r2SCAN+U gives Y2CrTiO6 in P21/c an elastic constant (C44) of 105 GPa, an elastic constant (C55) of 81.3 GPa, an elastic constant (C66) of 92.1 GPa, an elastic constant (C15) of -15.3 GPa, an elastic constant (C25) of 0.7 GPa and an elastic constant (C35) of 5.2 GPa.
r2SCAN+rVV10 predicts that monoclinic CdSnAsP in Cc, #9 has an elastic constant (C46) of -0.1 GPa.
DFT-r2SCAN predicts that orthorhombic ordered Ga0.5Al0.5N in Pmc21, #26 has an elastic constant (C11) of 386 GPa, an elastic constant (C12) of 135 GPa, an elastic constant (C13) of 98.3 GPa, an elastic constant (C22) of 381 GPa, an elastic constant (C23) of 99.4 GPa and an elastic constant (C33) of 404 GPa.
r2SCAN+rVV10 gives monoclinic C14H14AgClN4O6 in C2/c, #15 an elastic constant (C11) of 24.8 GPa, an elastic constant (C12) of 16.1 GPa, an elastic constant (C13) of 21.1 GPa, an elastic constant (C22) of 43.7 GPa, an elastic constant (C23) of 17.8 GPa and an elastic constant (C33) of 93.0 GPa.
DFT-r2SCAN gives tetragonal ordered MgSe0.5S0.5 in P-4m2, #115 an elastic constant (C11) of 87.2 GPa, an elastic constant (C12) of 29.1 GPa, an elastic constant (C13) of 47.3 GPa, an elastic constant (C33) of 67.9 GPa, an elastic constant (C44) of 28.5 GPa and an elastic constant (C66) of 11.0 GPa.
r2SCAN+U gives orthorhombic CaCr2O4 in Pmmn, #59 an elastic constant (C11) of 288 GPa, an elastic constant (C12) of 59.2 GPa, an elastic constant (C13) of 89.7 GPa, an elastic constant (C22) of 269 GPa, an elastic constant (C23) of 68.4 GPa and an elastic constant (C33) of 289 GPa.
DFT-r2SCAN predicts that Ti3B4 in Immm has an elastic constant (C11) of 608 GPa, an elastic constant (C12) of 97.0 GPa, an elastic constant (C13) of 50.2 GPa, an elastic constant (C22) of 436 GPa, an elastic constant (C23) of 116 GPa and an elastic constant (C33) of 533 GPa.
DFT-r2SCAN gives Zr2IrCu in P21/m an elastic constant (C46) of -0.2 GPa.
DFT-r2SCAN gives hexagonal Zr5Sn3Si in P63/mcm, #193 an elastic constant (C11) of 230 GPa, an elastic constant (C12) of 71.5 GPa, an elastic constant (C13) of 59.1 GPa, an elastic constant (C33) of 213 GPa and an elastic constant (C44) of 77.7 GPa.
r2SCAN+U predicts that NiMnCr2O6 in R3 has an elastic constant (C11) of 382 GPa, an elastic constant (C12) of 156 GPa, an elastic constant (C13) of 150 GPa, an elastic constant (C33) of 344 GPa, an elastic constant (C44) of 134 GPa and an elastic constant (C14) of -5.0 GPa.
DFT-r2SCAN gives cubic LuBe13 in Fm-3c, #226 an elastic constant (C11) of 318 GPa, an elastic constant (C12) of 13.7 GPa and an elastic constant (C44) of 121 GPa.
DFT-r2SCAN predicts that monoclinic Co7Pt3 in C2/m, #12 has an elastic constant (C11) of 345 GPa, an elastic constant (C12) of 175 GPa, an elastic constant (C13) of 105 GPa, an elastic constant (C22) of 275 GPa, an elastic constant (C23) of 185 GPa and an elastic constant (C33) of 363 GPa.
DFT-r2SCAN gives tetragonal SrPdCuGa2 in P4/nmm, #129 an elastic constant (C11) of 105 GPa, an elastic constant (C12) of 30.2 GPa, an elastic constant (C13) of 69.0 GPa, an elastic constant (C33) of 99.8 GPa, an elastic constant (C44) of 46.9 GPa and an elastic constant (C66) of 16.7 GPa.
DFT-r2SCAN predicts that Mg2PtSn2 in P-1 has an elastic constant (C11) of 80.8 GPa, an elastic constant (C12) of 46.8 GPa, an elastic constant (C13) of 40.7 GPa, an elastic constant (C22) of 116 GPa, an elastic constant (C23) of 41.9 GPa and an elastic constant (C33) of 74.4 GPa.
r2SCAN+U gives monoclinic ZnMnF4 in P21/c, #14 an elastic constant (C46) of -20.7 GPa.
r2SCAN+rVV10 gives monoclinic KLiPbS2 in C2/m, #12 (remark: elastically unstable) an elastic constant (C46) of 0.7 GPa.
DFT-r2SCAN predicts that tetragonal MgCu5Ga2 in P4/mmm, #123 has an elastic constant (C11) of 216 GPa, an elastic constant (C12) of 33.8 GPa, an elastic constant (C13) of 111 GPa, an elastic constant (C33) of 131 GPa, an elastic constant (C44) of 89.5 GPa and an elastic constant (C66) of 14.3 GPa.
DFT-r2SCAN gives monoclinic Ca2ZrNbN4 in P2/m, #10 an elastic constant (C11) of 405 GPa, an elastic constant (C12) of 94.2 GPa, an elastic constant (C13) of 86.6 GPa, an elastic constant (C22) of 394 GPa, an elastic constant (C23) of 89.3 GPa and an elastic constant (C33) of 370 GPa.
DFT-r2SCAN gives orthorhombic FeB4 in Immm, #71 an elastic constant (C44) of 157 GPa, an elastic constant (C55) of 221 GPa and an elastic constant (C66) of 204 GPa.
r2SCAN+U+rVV10 and HSE06 gives monoclinic NH4VO(PO4)·H2O in P21, #4 an elastic constant (C11) of 106 GPa, an elastic constant (C12) of 21.7 GPa, an elastic constant (C13) of 13.1 GPa, an elastic constant (C22) of 93.8 GPa, an elastic constant (C23) of 16.4 GPa and an elastic constant (C33) of 8.6 GPa.
DFT-r2SCAN gives Sc4Ga3Al in Pmm2 an elastic constant (C44) of 48.9 GPa, an elastic constant (C55) of 42.5 GPa and an elastic constant (C66) of 86.4 GPa.
DFT-r2SCAN gives orthorhombic Lu7YO12 in I212121, #24 an elastic constant (C11) of 245 GPa, an elastic constant (C12) of 120 GPa, an elastic constant (C13) of 120 GPa, an elastic constant (C22) of 244 GPa, an elastic constant (C23) of 120 GPa and an elastic constant (C33) of 246 GPa.
DFT-r2SCAN predicts that shimazakiite-4O (Ca2B2O5) has an elastic constant (C44) of 50.5 GPa, an elastic constant (C55) of 33.9 GPa and an elastic constant (C66) of 34.5 GPa.
r2SCAN+rVV10 gives tetragonal BaPdAgSb2 in P4/nmm, #129 an elastic constant (C11) of 110 GPa, an elastic constant (C12) of 44.7 GPa, an elastic constant (C13) of 57.1 GPa, an elastic constant (C33) of 105 GPa, an elastic constant (C44) of 35.2 GPa and an elastic constant (C66) of 26.2 GPa.
r2SCAN+U gives monoclinic Sr2MnMoO6 an elastic constant (C46) of 0.7 GPa.
r2SCAN+U predicts that Sr2VF6 in P21/c has an elastic constant (C11) of 36.3 GPa, an elastic constant (C12) of 36.3 GPa, an elastic constant (C13) of 25.8 GPa, an elastic constant (C22) of 101 GPa, an elastic constant (C23) of 47.8 GPa and an elastic constant (C33) of 75.7 GPa.
DFT-r2SCAN predicts that tetragonal Y2MgZr in P4/mmm, #123 has an elastic constant (C11) of 84.1 GPa, an elastic constant (C12) of 15.3 GPa, an elastic constant (C13) of 39.6 GPa, an elastic constant (C33) of 65.7 GPa, an elastic constant (C44) of 44.5 GPa and an elastic constant (C66) of 21.2 GPa.
r2SCAN+rVV10 predicts that monoclinic NbNiSe3 in P21/m, #11 has an elastic constant (C46) of 1.2 GPa.
r2SCAN+rVV10 gives triclinic Bi4V2O11 in P1, #1 an elastic constant (C24) of -2.7 GPa, an elastic constant (C25) of -9.4 GPa, an elastic constant (C26) of -1.6 GPa, an elastic constant (C34) of 6.8 GPa, an elastic constant (C35) of 0.5 GPa and an elastic constant (C36) of -6.8 GPa.
r2SCAN+U predicts that monoclinic BaFe4InO7 in P21, #4 has an elastic constant (C11) of 174 GPa, an elastic constant (C12) of 105 GPa, an elastic constant (C13) of 79.4 GPa, an elastic constant (C22) of 173 GPa, an elastic constant (C23) of 111 GPa and an elastic constant (C33) of 166 GPa.
DFT-r2SCAN predicts that tetragonal YRhAu2 in P4/mmm, #123 has an elastic constant (C11) of 207 GPa, an elastic constant (C12) of 97.8 GPa, an elastic constant (C13) of 116 GPa, an elastic constant (C33) of 202 GPa, an elastic constant (C44) of 75.7 GPa and an elastic constant (C66) of 19.1 GPa.
r2SCAN+U gives MnSb2O6Se in C2/c an elastic constant (C11) of 102 GPa, an elastic constant (C12) of 33.6 GPa, an elastic constant (C13) of 17.5 GPa, an elastic constant (C22) of 90.9 GPa, an elastic constant (C23) of -5.7 GPa and an elastic constant (C33) of 63.3 GPa.